DFT results

When anti-rutile Ti2N is calculated with DFT (r2SCAN), the interband ε2 averaged over 800–2500 nm is 25.
We ran DFT (r2SCAN) on RhPtGe2 in Pmn21 and found that its interband ε2 averaged over 800–2500 nm is 13.